First-principles data

DFT-r2SCAN gives SrY2PdO5 (P4/mbm) an energy above hull of 56 meV/atom, a cohesive energy of 6.08 eV/atom and a density of 6.21 g/cm³.